r²SCAN gives NaZnPO4 (space group P21/c) a highest LO frequency of the IR-active modes of 1161 1/cm.
r²SCAN and r²SCAN+rVV10 predicts that ordered CuIn0.5Al0.5Te2 (space group I-42m) has a highest LO frequency of the IR-active modes of 339 1/cm.
r²SCAN and r²SCAN+rVV10 predicts that Ag2HgGeTe2S2 (space group C2) has a highest LO frequency of the IR-active modes of 382 1/cm.
r²SCAN gives scheelite LiLuF4 a highest LO frequency of the IR-active modes of 585 1/cm.
r²SCAN predicts that Na2PtC2 (space group P-3m1) has a highest LO frequency of the IR-active modes of 568 1/cm.
r²SCAN and r²SCAN+rVV10 predicts that Sr6Te3Se2S (space group C2/m) has a highest LO frequency of the IR-active modes of 218 1/cm.
r²SCAN predicts that Ca3Hf2ZrN6 (space group C2/m) has a highest LO frequency of the IR-active modes of 614 1/cm.
r²SCAN gives Ca2OTe (space group P4/nmm) a highest LO frequency of the IR-active modes of 519 1/cm.
r²SCAN and r²SCAN+rVV10 predicts that Ba3Ca3As4P2 (space group P-62m) has a highest LO frequency of the IR-active modes of 243 1/cm.
r²SCAN gives Y3PO3 (space group C2/m) a highest LO frequency of the IR-active modes of 638 1/cm.
PBEsol+U predicts that Mg7NiO8 (space group P4/mmm) has a highest LO frequency of the IR-active modes of 681 1/cm.
r²SCAN predicts that Rb2Sr2(CO3)3 (space group I213) has a highest LO frequency of the IR-active modes of 1513 1/cm.
r²SCAN and r²SCAN+rVV10 gives Ba2MgSb2 (space group Ibam) a highest LO frequency of the IR-active modes of 257 1/cm.
r²SCAN+rVV10 and HSE06 predicts that β-ReCl4 has a highest LO frequency of the IR-active modes of 395 1/cm.
r²SCAN+rVV10 and HSE06 gives C12H14CuN4O5 (space group C2) a highest LO frequency of the IR-active modes of 3589 1/cm.
r²SCAN predicts that AgGaOS (space group P21/c) (remark: has imaginary modes) has a highest LO frequency of the IR-active modes of 687 1/cm.
r²SCAN gives yavapaiite-type SrGe(PO4)2 (space group C2/m) a highest LO frequency of the IR-active modes of 1228 1/cm.
r²SCAN and r²SCAN+rVV10 predicts that LiUO2(PO4)·4H2O (space group P4/n) has a highest LO frequency of the IR-active modes of 3547 1/cm.
r²SCAN and r²SCAN+rVV10 predicts that In2S3 (space group Cmc21) has a highest LO frequency of the IR-active modes of 381 1/cm.
r²SCAN predicts that ordered Sr1.5Ca0.5Ge (space group Ibam) has a highest LO frequency of the IR-active modes of 207 1/cm.
r²SCAN+U and PBEsol+U predicts that Cu2FeSn3S8 (space group R-3m) has a highest LO frequency of the IR-active modes of 358 1/cm.
r²SCAN and r²SCAN+rVV10 predicts that CuIn5Se4S4 (space group P-42m) has a highest LO frequency of the IR-active modes of 349 1/cm.
r²SCAN and r²SCAN+rVV10 gives Tl2PbHfS4 (space group C2/c) a highest LO frequency of the IR-active modes of 325 1/cm.
r²SCAN predicts that Al2CO (space group P-4m2) has a highest LO frequency of the IR-active modes of 956 1/cm.